Simulation summary

We ran r2SCAN on Cu2FeSn3S8 [R-3m] (at 600 K) and found that its κph is 1.7 W m⁻¹ K⁻¹, its κL (isotopically pure) is 1.7 W m⁻¹ K⁻¹, its lattice thermal conductivity of a polycrystal with 100 nm grains is 1.3 W m⁻¹ K⁻¹, its lattice thermal diffusivity αL is 0.85 mm²/s, its volumetric heat capacity at constant volume is 2.03 MJ/(m³ K) and its heat-capacity-weighted mean anharmonic linewidth relative to frequency (%) is 7.6.
We ran r2SCAN+rVV10 on triclinic C16H20FeN14S2 [P-1, No. 2] and found that its hydrostatic pressure coefficient of the energy gap is -6.8 meV/GPa, its calculated bandgap volume deformation potential αV is 0.12 eV, its calculated logarithmic volume derivative of the minimum direct bandgap is 0.09 eV and its incompressibility K is 17.6 GPa.
We ran r2SCAN on tetragonal Y2ScCSb [P4/mmm, No. 123] and found that its interband ε2 at 3 eV is 8.5 and its interband ε2 at 5 eV is 9.2.
When Ba2Ni2Pd2Sb3 [I-4m2] is calculated with PET-OMat-S (machine-learned potential), the second-order elastic constant C44 is 23.22 GPa, the polycrystalline Poisson's ratio ν (Hill average) is 0.331, the isotropic aggregate VP is 3.677 km/s, the polycrystalline transverse sound velocity is 1.849 km/s and the Debye characteristic temperature from elastic data is 211.6 K.